compound, symmetry, theory, net moment per formula unit [μB]
Ta4AlC3, P63/mmc, r²SCAN, 0.00